Computed values

Task: estimate the DFT-HSE06 result for N on O's site next to Nb on Hf's site in monoclinic HfO2 (P21/c) (remark: the host may rearrange around N_O–Nb_Hf(+4)).
Answer: total spin moment for q = +4 0 μ_B

Task: estimate the r2SCAN+U result for bismuth manganese titanium oxide (Bi$_{2}$MnTiO$_{6}$) (R3, #146).
Answer: Bi-projected ⟨ω$_{ph}$⟩ 96 cm^-1, Mn-projected ⟨ω$_{ph}$⟩ 198 cm^-1, Ti-projected ⟨ω$_{ph}$⟩ 312 cm^-1 and O-projected ⟨ω$_{ph}$⟩ 374 cm^-1

Task: estimate the BEEF-vdW result for Rb$_{3}$Ta$_{2}$AsS$_{11}$ (Cc, #9).
Answer: enthalpy of formation -0.88 eV/atom

Q: What does r2SCAN shifted to the HSE06 gap give for InTa(PO$_{4}$)$_{2}$(SO$_{4}$) (Cc, #9)?
A: The direct absorption edge (α = 1 μm⁻¹) is 5.16 eV, the calculated excess of the optical onset over the energy gap is 0.08 eV, the direct absorption edge (α = 10 μm⁻¹) is 5.55 eV, the direct-transition absorption coefficient α(589 nm) is 0.00 per μm and the limiting efficiency of a 0.5-micrometre-thick solar cell based on the direct absorption spectrum is 0.0 %.

Q: What does DFT-r2SCAN give for Zr2TaZn (P4/mmm) (remark: elastically unstable)?
A: The density ρ is 9.14 g/cm^3.

Task: estimate the DFT-r2SCAN result for mercury zinc oxide (HgZnO$_{2}$) (R-3m, #166).
Answer: distance to the convex hull 58 meV per atom, cohesive energy (E$_{coh}$) 2.87 eV/atom, density ρ 9.20 g/cm^3 and spin-orbit-corrected formation energy per atom -0.975 eV/atom

Q: What does DFT-r2SCAN give for SrZnAs$_{2}$O$_{7}$ (P2$_{1}$/c, #14)?
A: The highest polar LO phonon frequency is 929 cm^-1.

Q: What does DFT-HSE06 give for aluminum plutonium chloride (Al$_{2}$PuCl$_{8}$) (C2/c, #15)?
A: The calculated minimum direct band gap is 2.42 eV.

Task: estimate the r2SCAN+rVV10 with HSE06 band edges result for substitutional rhenium on the molybdenum site (Re$_\text{Mo}$) in tungsten molybdenum selenide (WMoSe$_{4}$) (P-6m2, #187).
Answer: luminescence band width at room temperature for capture of a hole by the defect with charge 0 0.25 eV

Q: What does r2SCAN+rVV10 with HSE06 band edges give for Sb on Sn's site in chalcopyrite MgSnAs2 (I-42d)?
A: The luminescence band width at room temperature for capture of a hole by the defect with charge 0 is 0.24 eV.

Task: estimate the DFT-r2SCAN result for TaSBr (F-43m, #216).
Answer: enthalpy of formation -1.13 eV/atom

Q: What does DFT-r2SCAN give for strontium germanide (SrGe$_{3}$) (I4/mmm, #139)?
A: The enthalpy of formation is -0.29 eV/atom.

Task: estimate the DFT-r2SCAN result for intermetallic YFe$_{2}$Co$_{2}$Cu (Amm2, #38).
Answer: largest atomic magnetic moment 2.88 μ_B, magnetic polarization J 1.11 T, abs(P(E$_{F}$)) 45 % and energy by which FM order is favored over the best competing order 78 meV per magnetic atom

Q: What does EAM (force field) give for Fe3Co2Ni7 (Pmmm)?
A: The arithmetic mean of the Voigt and Reuss shear moduli is 65.80 GPa, the VRH Young's modulus is 173.6 GPa and the polycrystalline Poisson's ratio ν (Hill average) is 0.319.

Task: estimate the r2SCAN+D3 result for Th3P4-type La$_{3}$S$_{4}$.
Answer: orientation-averaged shear modulus G 31.4 GPa, polycrystalline elastic modulus E 83.7 GPa, isotropic Poisson's ratio 0.332, stiffness matrix element C11 124 GPa, stiffness matrix element C12 62.9 GPa and stiffness matrix element C13 62.9 GPa

Q: What does r2SCAN+rVV10 with HSE06 band edges give for InAs(110) [F-43m] on Cu$_{3}$VS$_{4}$(110) [P-43m]?
A: The valence band step from Cu$_{3}$VS$_{4}$ to InAs is 0.50 eV and the conduction band step from Cu$_{3}$VS$_{4}$ to InAs is -1.21 eV.

Q: What does r2SCAN + spin-orbit coupling give for mercury zinc selenide (HgZnSe$_{2}$) (Pmn2$_{1}$, #31)?
A: The SOC-induced valence-band spin splitting is 0.00 meV, the VB spin-splitting coefficient α is 0.06 eV Å, the magnitude of the conduction-band spin splitting is 0.00 meV and the spin-splitting parameter α of the conduction band is 0.23 eV Å.

Task: estimate the DFT-HSE06 result for K$_{2}$Au$_{2}$ICl$_{3}$ (Cm, #8).
Answer: calculated electronic band gap 4.34 eV

Task: estimate the r2SCAN+rVV10 result for thallium plutonium chloride (Tl$_{2}$PuCl$_{6}$) (C2/m, #12).
Answer: conduction-band effective mass at 16° from the normal to the (001) plane 6.2 m_0 and electron effective mass m$_{e}$* along the b direction 19 m_0

Task: estimate the HSEsol result for Ge$_{2}$Si (Imm2, #44).
Answer: calculated electronic band gap 0.99 eV

Task: estimate the r2SCAN+rVV10 result for In2Ge3Sb2 (Pm).
Answer: net magnetic moment μ 0.00 μB per atom

Q: What does DFT-r2SCAN give for G-phase V$_{6}$Ni$_{16}$Si$_{7}$?
A: The 1D u$_{rms}$(V) at 298 K is 0.080 angstrom, the 1D u$_{rms}$(Ni) at 298 K is 0.064 angstrom and the 1D u$_{rms}$(Si) at 298 K is 0.066 angstrom.

Task: estimate the r2SCAN+rVV10 result for rubidium sodium lithium oxide (Rb$_{2}$NaLiO$_{2}$) (Ibam, #72).
Answer: VB1–VB2 splitting 0.00 eV

Task: estimate the DFT-r2SCAN result for a (101) slab of α-PdSn$_{2}$ (Pd-terminated, with Pd beneath).
Answer: WF 4.43 eV

Q: What does isotropic Eliashberg theory in r2SCAN give for Nb4C3O2 (Cm)?
A: The isotropic Eliashberg T$_{c}$ is 6.5 K.

Q: What does r2SCAN+U give for silver iron fluoride (Ag$_{2}$FeF$_{8}$) (P-3m1, #164)?
A: The net magnetic moment μ is 0.00 μB per atom.

Q: What does r2SCAN and r2SCAN+rVV10 give for cubic Na3SbSe4 (I-43m) (remark: signs depend on the cell's orientation)?
A: The linear electrooptic coefficient r41 (electronic only) is -4.47 pm/V.

Q: What does PBEsol + spin-orbit coupling give for Mg4Ir2GeSi (P-6m2)?
A: The ω$_{p}$ (E ∥ a) is 5.8 eV and the ω$_{p}$ (E ∥ c) is 1.2 eV.

Task: estimate the DFT-r2SCAN result for intermetallic SrPd$_{3}$Ga$_{2}$ (P6/mmm, #191).
Answer: unscreened free-electron (Drude) plasma energy 5.01 eV, unscreened plasma energy (minimum over polarisation directions) 2.57 eV, energy of the lowest-lying plasmon 12.52 eV, negative of the ratio of the real to the imaginary part of the permittivity at 633 nm 0.65, solar absorptance α$_{s}$ (opaque) 37 % and VLT (10 nm film) 37 %

Task: estimate the r2SCAN+rVV10 result for lithium barium lanthanum telluride (LiBa$_{2}$LaTe$_{4}$) (P2/m, #10).
Answer: density-of-states mass of conduction electrons 0.63 m_0, electron effective density of states (Nc) at room temperature 1.3e+19 cm⁻³, energy separation to the next conduction band 1.31 eV, hole effective mass m$_{p}$* 0.97 m_0, valence-band density-of-states effective mass 1.7 m_0 and valence band effective density of states N$_{v}$ at room temperature 5.6e+19 cm⁻³

Task: estimate the DFT-r2SCAN result for intermetallic ZrIrIn (P-62m, #189).
Answer: Zr 4d electron count per atom (filled states) 3.0, E$_{F}$-referenced center of mass of the occupied Zr 4d partial DOS -2.42 eV, Ir 5d electron count per atom (filled states) 8.0, E$_{F}$-referenced center of mass of the occupied Ir 5d partial DOS -2.80 eV, In 5s electron count per atom (filled states) 1.1 and E$_{F}$-referenced center of mass of the occupied In 5s partial DOS -6.44 eV

Q: What does DFT-r2SCAN give for intermetallic La$_{3}$Rh$_{2}$ (R-3c, #167) (remark: metallic, and in good metals electrons carry most of the heat)?
A: The B/G is 2.99, the speed of sound (longitudinal) is 3.21 km/s, the transverse sound velocity is 1.54 km/s, the mean acoustic wave velocity is 1.73 km/s, the θ$_{D}$ is 167 K and the minimum lattice thermal conductivity is 0.37 W/m-K.